DFT results

Crystal & Space group & Functional & Result \\
\hline
CdMg$_{5}$S$_{5}$Se & No. 156 & PET-OMAD-S (machine-learned potential) & volume of the conventional unit cell 281.7 Å³; number of formula units Z 1 \\
KIrS$_{2}$ & No. 166 & r²SCAN & unit cell volume (hexagonal axes) 287.1 Å³; number of formula units Z 3 \\